DFT results

r2SCAN run on Cu2GaAl2 (Pmmn, orthorhombic) finished: dNN(Cu–Al) = 2.47 Å, dNN(Cu–Ga) = 2.47 Å
r2SCAN run on Ni4CuGe (C2/m, monoclinic) finished: dNN(Ni–Cu) = 2.48 Å, dNN(Ni–Ge) = 2.48 Å
r2SCAN run on MnAu4Ga (P-1) finished: dNN(Au–Ga) = 2.64 Å, dNN(Mn–Au) = 2.73 Å
r2SCAN run on CaSc3 (P-6m2) finished: first-neighbor distance r(Sc–Sc) = 3.22 Å, first-neighbor distance r(Ca–Ca) = 3.40 Å